Computed values

Ca3Zn5O8 (calcium zinc oxide) (space group P3m1, trigonal)
functional: DFT-r2SCAN
cell volume: 220.9 Å³
number of atoms in the cell: 16
volume per atom: 13.80 Å³

intermetallic Nb2Al (space group I4/mmm, tetragonal)
functional: DFT-PBEsol
unit cell volume (6 atoms): 102.0 Å³

Ga3Se3S (space group R-3m, rhombohedral)
functional: DFT (LDA)
cell volume (hexagonal axes): 881.3 Å³
number of formula units Z: 6

Ag2ClBr (space group P4/mmm)
functional: PET-MAD-S 1.6 (machine-learned potential)
cell volume: 91.60 Å³
number of atoms in the cell: 4
volume per atom: 22.90 Å³

rutile-type MnF2
functional: DFT-r2SCAN
conventional cell volume (Z = 2): 78.03 Å³

KBiHf2O6 (potassium bismuth hafnium oxide) (space group R3, rhombohedral)
functional: DFT-r2SCAN
volume of the conventional unit cell (hexagonal axes): 422.1 Å³
number of formula units Z: 3

In2O3 (space group C2/m)
functional: DFT (LDA)
volume of the conventional unit cell (Z = 4): 259.8 Å³

intermetallic Mn5Ga2Al (space group I4/mmm, tetragonal)
functional: DFT-r2SCAN
unit cell volume: 224.5 Å³
number of atoms in the cell: 16
volume per atom: 14.03 Å³

rock-salt NaF (space group Fm-3m)
functional: DFT-r2SCAN
volume of the unit cell (8 atoms): 96.20 Å³
volume per atom: 12.03 Å³

Al3BN2P2 (space group P-4m2, tetragonal)
functional: DFT-HSE06
volume of the conventional unit cell: 102.5 Å³
number of atoms in the cell: 8

Li2Co3F12 (space group P1)
functional: r²SCAN+U
volume of the conventional unit cell: 183.4 Å³
number of formula units Z: 1

Cu2MnSiSe4 (space group I-42m, tetragonal)
functional: DFT-PBEsol
volume of the unit cell: 335.8 Å³
number of formula units Z: 2